{"compound": "MgCdPb2P4", "space_group": "I-4, No. 82", "method": "DFT (PBEsol)", "unit cell volume [Å³]": 421.7, "number of atoms in the cell": 16}